First-principles data

Q: What does SevenNet-0 (machine-learned potential) give for Al2Si2SO5 in Cm, #8?
A: The cell volume is 244.0 Å³ and the number of atoms in the cell is 20.